Calculated properties

According to DFT-r2SCAN, SrMg (Pm-3m) has a Raman scattering efficiency S of the strongest mode of 0 ×10⁻⁹ per cm per sr and a total Raman scattering efficiency of 0 ×10⁻⁹ per cm per sr.